First-principles data

## CoPuF6 [R-3]
r2SCAN+U results
N_V (300 K): 1.5e+21 per cm³
spacing between the uppermost valence band and the next one of like spin: 0.00 eV
magnitude of the VBM offset between spin channels: 1.04 eV

## Y14Ge4O29F5 [P1]
r2SCAN meta-GGA results
N_V (300 K): 2e+20 per cm³
spacing between the uppermost valence band and the next one of like spin: 0.08 eV
magnitude of the VBM offset between spin channels: 0.23 eV

## cerium cadmium bromide (CeCdBr6) [C2/m]
r2SCAN+rVV10 results
N_V (300 K): 2.1e+20 per cm³
energy offset between the first and second valence bands: 0.04 eV

## Sr2Mn(PO4)(P2O7) [P21/c]
r2SCAN+U results
N_V (300 K): 2.2e+20 per cm³
spacing between the uppermost valence band and the next one of like spin: 0.00 eV
magnitude of the VBM offset between spin channels: 0.41 eV

## magnesium indium vanadium chloride (MgInVCl6) [C2]
r2SCAN+U+rVV10 results
N_V (300 K): 1.3e+19 per cm³
spacing between the uppermost valence band and the next one of like spin: 0.78 eV
magnitude of the VBM offset between spin channels: 0.02 eV

## NaTl2WF6 [C2/m]
r2SCAN+U results
N_V (300 K): 1.5e+21 per cm³
spacing between the uppermost valence band and the next one of like spin: 0.00 eV
magnitude of the VBM offset between spin channels: 2.57 eV

## lithium calcium chromium fluoride (LiCaCrF6) [P-31c]
r2SCAN+U results
N_V (300 K): 3.7e+21 per cm³
spacing between the uppermost valence band and the next one of like spin: 0.00 eV
magnitude of the VBM offset between spin channels: 2.32 eV

## rubidium yttrium uranium selenide (Rb4Y3USe8) [R-3m]
r2SCAN+rVV10 results
N_V (300 K): 7.9e+19 per cm³
spacing between the uppermost valence band and the next one of like spin: 0.00 eV
magnitude of the VBM offset between spin channels: 2.08 eV

## Li2NiGe3O8 [P4332]
r2SCAN+U results
N_V (300 K): 2.3e+21 per cm³
spacing between the uppermost valence band and the next one of like spin: 0.00 eV
magnitude of the VBM offset between spin channels: 0.76 eV

## cerium magnesium hydride (CeMg2H7) [P41212]
r2SCAN meta-GGA results
N_V (300 K): 5.8e+20 per cm³
spacing between the uppermost valence band and the next one of like spin: 0.00 eV
magnitude of the VBM offset between spin channels: 2.00 eV

## sodium indium neptunium chloride (NaInNpCl6) [P-31c]
r2SCAN+rVV10 results
N_V (300 K): 1.9e+19 per cm³
spacing between the uppermost valence band and the next one of like spin: 0.08 eV
magnitude of the VBM offset between spin channels: 0.08 eV

## PuK2Br2Cl4 [C2/m]
r2SCAN+rVV10 results
N_V (300 K): 2e+20 per cm³
spacing between the uppermost valence band and the next one of like spin: 0.23 eV
magnitude of the VBM offset between spin channels: 0.70 eV

## C10H16CoO10 [P-1]
r2SCAN+U+rVV10 results
N_V (300 K): 4.1e+20 per cm³
spacing between the uppermost valence band and the next one of like spin: 0.61 eV
magnitude of the VBM offset between spin channels: 0.00 eV

## PuCl2F2 [Cmmm]
r2SCAN+rVV10 results
N_V (300 K): 5.8e+20 per cm³
spacing between the uppermost valence band and the next one of like spin: 0.03 eV
magnitude of the VBM offset between spin channels: 1.03 eV

## rubidium copper cobalt chloride (Rb2CuCoCl6) [C2/m]
r2SCAN+U results
N_V (300 K): 3.7e+19 per cm³
spacing between the uppermost valence band and the next one of like spin: 0.45 eV
magnitude of the VBM offset between spin channels: 0.38 eV

## U2H2Br3Cl [P3m1]
r2SCAN+rVV10 results
N_V (300 K): 1e+21 per cm³
spacing between the uppermost valence band and the next one of like spin: 0.00 eV
magnitude of the VBM offset between spin channels: 0.00 eV